compound, space group, system, theory, remark, result, expt.
Ni₇Ge₃, C2/m, -, DFT-r2SCAN, -, C46 1.0 GPa, -
Bi₂Sn₂Hg, I4/mmm, -, r²SCAN+rVV10, elastically unstable, C11 13.2 GPa; C12 29.1 GPa; C13 23.1 GPa; C33 42.9 GPa; C44 -2.0 GPa; C66 9.9 GPa, -
BaAu2SiSeS3, P1, -, r²SCAN+rVV10, -, number of electrons in occupied 5p states per Ba atom 6.0; DOS-weighted average of E − E_VBM over occupied Ba 5p states -13.48 eV; number of electrons in occupied 5d states per Au atom 9.6; DOS-weighted average of E − E_VBM over occupied Au 5d states -3.70 eV; number of electrons in occupied 3p states per Si atom 2.2; number of electrons in occupied 4p states per Se atom 4.7, -
black As, -, -, DFT-HSE06, -, calculated direct band gap 0.32 eV, "band gap = 0.3 eV (orthorhombic, approximate, electrical gap, conductivity vs temperature)"
Cr3CoAs4, P2/m, -, DFT-r2SCAN, "metallic, and in good metals electrons carry most of the heat", Pugh ratio (K/G) 1.78; v_l 5.37 km/s; shear sound velocity 3.05 km/s; Debye sound velocity v_D 3.39 km/s; Debye characteristic temperature 401 K; glass limit of κ_lat 1.0 W/(m K), -
Bi₃InSSeTe₄, Cm, -, PET-MAD-S 1.6 (machine-learned potential), doubtful: it includes the strain energy of another functional's geometry, mixing energy relative to In₄SSeTe₄ and Bi₄SSeTe₄ in the Cm structure 9.777 meV per atom, -
Sr₃BaO₄, Cmmm, "lithium at the strontium position (LiSr), Wyckoff position 4f (0.25, 0.25, 0.5)", r²SCAN with HSE06 band edges, -, transition level ε(0/−1) measured from the VBM 0.71 eV; transition level ε(0/−1) measured down from the CBM 3.46 eV, -
Mo₃Zn₂O₈ (101̄0), P6₃mc, -, r²SCAN+U, -, surface ionization potential (IP) 4.69 eV, "Mo3Zn2O8 (P63mc): surface ionisation energy = 6.3 eV (polycrystalline film, unintentionally n-type)"
RbNbB2O6, Pmn21, -, DFT-r2SCAN, -, electron density-of-states effective mass 1.3 m₀; N_c at 300 K 3.7e+19 cm⁻³; CB1–CB2 separation 0.23 eV; hole eff. mass 2.3 m₀; density of states effective mass of holes 5.5 m₀; 300 K effective density of valence-band states N_V 3.3e+20 cm⁻³, -
MgAl2Se2S2, R-3m, -, r²SCAN+rVV10, -, shortest Al–S bond length 2.16 Å; shortest Al–Se bond length 2.45 Å; shortest Mg–S bond length 2.57 Å, -
AlGeTe3, P-31m, holes, HSE06 + SOC, -, highest power factor normalised by the relaxation time at 300 K with a Seebeck coefficient of magnitude no less than 100 microvolts per K 6.0 ×10¹⁰ W/(m K² s), -
Zn₈ZrSc₂, Immm, -, DFT-r2SCAN, -, L* (CIELAB colour) 78; CIELAB a* 0.00; CIE 1976 b* coordinate 3; metric chroma C*_ab 3, -
MgB₄, Pnma, -, DFT-r2SCAN, -, ΔE(VB1–VB2) 1.91 eV, -
Bi₂UO₆ (112̄0), P3̄m1, t_film = 5.8 Å, HISS, -, surface ionization potential (IP) 6.57 eV, -
C₈H₈Br₂N₄O₂Re, C2/c, -, r²SCAN+rVV10 shifted to the HSE06 gap, -, principal index of refraction at λ = 589 nm with vibration direction 12° from c 1.80; index of refraction along b at a wavelength of 589 nm 1.93; RI at 589 nm (vibration direction 10° from a) 1.97, -
CdBaSbF, P4/nmm, -, r²SCAN and r²SCAN+rVV10, -, largest ω_LO among the polar modes 309 cm-1, -
AgHg₂O₅N, Pnma, -, DFT-r2SCAN, -, r2SCAN E_g w/o SOC 0.88 eV, -
C34H26Co2N8O10, P-1, -, r²SCAN+rVV10, -, EFG V_zz (Co) 2.74 ×10²¹ V/m²; asymmetry parameter of the electric field gradient at Co 0.54; magnitude of e²qQ/h at the Co site 27.8 MHz; highest zero-field quadrupole resonance frequency of the Co nuclei 5.77 MHz, -
amorphous Hf71Al29 oxynitride with 30% N, -, -, r²SCAN+rVV10, a learned potential made the glass, density 8.45 g/cc, -
BaMo₂O₁₄P₃, Cc, -, r²SCAN+U, -, effective electron mass at 18° to the a direction 5.2 m₀; electron effective mass along the b axis 21 m₀; electron effective mass m_e* at 18° from the (001) normal 43 m₀, -
Ge₂MoO₆, C2/c, -, r²SCAN+U and HSE06, -, position of the strongest infrared absorption band 858 cm-1; infrared intensity I_IR of the strongest IR-active phonon 1579 km/mol; infrared intensity sum 8522 km/mol; largest ω_LO among the polar modes 1008 cm-1, -
Al₄BaO₇, Pnma, -, DFT-r2SCAN, -, calculated bandgap 5.06 eV, -
Y2V2O7, Fd-3m, +1.5% biaxial strain in the (111) plane, DFT-HSE06, -, maximum atom-resolved spin moment 1.011 μ_B, -
74ZrO₂-26SiO₂ glass (mol%), -, -, r²SCAN+rVV10, a learned potential made the glass, mean Born charge of O -2.31 e; mean Born charge of Si 3.68 e; mean Born charge of Zr 4.99 e, -
GaAlCo₁₂Ta₂, I4/mmm, -, DFT-r2SCAN, -, calculated bandgap 0.00 eV, -
ScEr₃K₄O₈, R3̄m, potassium-on-erbium antisite (KEr), DFT-HSE06, further charges may be stable; 4f levels left out, transition level ε(−1/−2) measured from the VBM 1.20 eV; transition level ε(−1/−2) measured down from the CBM 4.30 eV, -
Ge₂As₂Te₅, P3̄m1, -, r²SCAN+rVV10, -, unit cell dimension a 4.110 Å; c-axis length 16.91 Å, "a = 4.084, c = 17.01 Å (trigonal)"
Ni₃Ge, P6₃/mmc, -2.4% uniaxial strain parallel to [11̄00], DFT-PBEsol, -, softest optical mode frequency at q = 0 (negative if unstable) 56.10 cm-1, -
InY₃O₆, R3̄, conduction-band electrons, r²SCAN + SOC, -, Seebeck coefficient at 300 K and a carrier concentration of 1e+18 cm⁻³ -396 μV K⁻¹; Seebeck coefficient at 300 K and a carrier concentration of 1e+19 cm⁻³ -206 μV K⁻¹; Seebeck coefficient at 300 K and a carrier concentration of 1e+20 cm⁻³ -65 μV K⁻¹, -
YCu2ScTe4, P2/m, -, DFT-HSE06, -, calculated direct band gap 1.30 eV; calculated E_gap with SO coupling 0.69 eV; density 5.79 g/cc; decomposition energy (negative if stable) 22 meV per atom, -
BaCl2·H2O, Pnma, K on Ba's site, DFT-HSE06, further charges may be stable, transition level ε(0/−1) measured from the VBM 0.76 eV; transition level ε(0/−1) measured down from the CBM 5.85 eV, -
TaCuRb₂Se₄, Fddd, "vacant tantalum site (VTa), growth conditions giving the lowest defect formation energy", r²SCAN+rVV10 with HSE06 band edges, further charges may be stable, formation energy for E_F in the middle of the band gap 1.62 eV, -